Within r2SCAN, FeNi3Se4 (P-3m1) is found to have a shear modulus G of 41 GPa and an elastic modulus of 107 GPa.
Within r2SCAN, Ba3Cu2P4Zn2 (P-3m1) is found to have a Re(ε) at 633 nm of 15 and an absorptive part ε2 of the complex permittivity for 633 nm light of 9.8.